Calculations on Dy incorporated on the Sr sublattice in Sr<sub>7</sub>ZrB<sub>6</sub>O<sub>18</sub> (R-3) (3a (0, 0, 0), allowed μ<sub>i</sub> giving the lowest defect ΔH<sub>f</sub>) with r2SCAN with HSE06 band edges (remark: further charges may be stable) yield an E<sub>f</sub>(q = +1, E<sub>F</sub> = E<sub>VBM</sub>) of -3.66 eV, an E<sub>f</sub>(q = 0, E<sub>F</sub> = E<sub>VBM</sub>) of 0.77 eV and an E<sub>f</sub>(q = -1, E<sub>F</sub> = E<sub>VBM</sub>) of 7.48 eV.
Calculations on CeNa<sub>3</sub>Cl<sub>7</sub> (Cm) with r2SCAN+rVV10 yield a hole effective mass at 11° from [101] of 2.3 mₑ, a hole eff. mass (b direction) of 2.7 mₑ and a hole effective mass at 2° from [10−1] of 25 mₑ.
Calculations on Na3Li3Lu4O9 (Cm) with DFT-HSE06 yield an ε<sub>∞</sub> of 3.11, a lowest optical phonon frequency at Γ of 40 cm⁻¹ and an ω<sub>max</sub>(Γ) with LO–TO splitting of 749 cm⁻¹.
Calculations on conduction electrons in ordered Cd<sub>0.5</sub>Zn<sub>0.5</sub>Te (I-42d) with r2SCAN with spin–orbit coupling yield a maximum S²σ/τ at room temperature of 1.2 ×10¹⁰ W/(m K² s), a maximum S²σ/τ at 600 K of 3.3 ×10¹⁰ W/(m K² s) and a maximum S²σ/τ at 900 K of 8.0 ×10¹⁰ W/(m K² s).
Calculations on BiPd<sub>6</sub>Ca<sub>2</sub> (C2/m) with DFT-r2SCAN yield an absorptive part of the interband relative permittivity at 3 eV of 9.5 and an absorptive part of the interband relative permittivity at 5 eV of 5.4.
Calculations on Li2CdW2O8 (P-1) with DFT-r2SCAN yield an EFG V<sub>zz</sub> (Li) of 0.05 ×10²¹ V/m², an EFG asymmetry (Li) of 0.45, an absolute value of eQV_zz/h at the lithium nucleus of 0.048 MHz, a highest nuclear quadrupole resonance frequency of lithium of 0.025 MHz, an EFG V<sub>zz</sub> (Cd) of 4.31 ×10²¹ V/m² and an EFG asymmetry (Cd) of 0.45.
With r2SCAN+rVV10, we obtain for CdSb<sub>6</sub>S<sub>8</sub>I<sub>4</sub> (P-1) a bulk modulus B<sub>0</sub> of 21 GPa.
Calculations on TlPdEr (P-62m) with DFT-r2SCAN yield an average interband contribution to Im(ε) in the 800–2500 nm range of 30.
With DFT-r2SCAN, we obtain for Zn<sub>5</sub>Au<sub>4</sub>Sr<sub>2</sub> (Fmmm) an average Bader volume per Sr atom of 19.5 Å3, an average Bader volume per Au atom of 26.0 Å3 and an average Bader volume per Zn atom of 16.9 Å3.
Calculations on Ga<sub>2</sub>Te<sub>3</sub> (P2<sub>1</sub>/c) with r2SCAN+rVV10 yield an elastic tensor component C<sub>44</sub> of 6.1 GPa, an elastic tensor component C<sub>55</sub> of 5.7 GPa, an elastic tensor component C<sub>66</sub> of 19.2 GPa, an elastic tensor component C<sub>15</sub> of 0.3 GPa, an elastic tensor component C<sub>25</sub> of 3.4 GPa and an elastic tensor component C<sub>35</sub> of -0.5 GPa.
With r2SCAN+rVV10, we obtain for C<sub>8</sub>H<sub>16</sub> (P2<sub>1</sub>/c) an average Bader volume per C atom of 8.3 Å3 and an average Bader volume per H atom of 6.8 Å3.
Calculations on Co<sub>2</sub>ZrEr (Fm-3m) (ε<sub>biax</sub> = +1.5% in the (110) plane) with DFT-HSE06 yield a cell volume per atom of 18.5 Å3/atom.
Calculations on PbMoY (P4/nmm) with SevenNet-l3i5 (machine-learned potential) (remark: doubtful: it relaxed to a cell whose proportions differ from the given one's by over 8%) yield a heat of formation of 0.06 eV atom⁻¹.
With DFT-r2SCAN, we obtain for Zn<sub>3</sub>Ca<sub>4</sub> (R-3m) an electron occupation of the 3d subshell per zinc atom of 10 and a DOS-weighted average of E − E<sub>F</sub> over occupied Zn 3d states of -7.19 eV.
Calculations on the (110) surface of SrMg2NiF8 (Cmmm) (ending in half a plane of Mg over F) with r2SCAN+U yield an onset of empty surface states below the bulk CB edge of 0.14 eV and a mean of the two principal surface stresses (tension positive) of -0.1 N/m.
Calculations on Cs<sub>2</sub>N<sub>3</sub>I (P4/mbm) with r2SCAN+rVV10 yield an average Bader volume per Cs atom of 37.2 Å3, an average Bader volume per N atom of 15.6 Å3 and an average Bader volume per I atom of 54.2 Å3.